DFT results

## monoclinic NaFeMoO5 (C2/c)
DFT-r2SCAN results
max. AM spin splitting: 0.33 eV
mean altermagnetic band splitting: 0.079 eV
stabilization energy of the best altermagnetic state over the best non-altermagnetic state: 2.1 meV per magnetic atom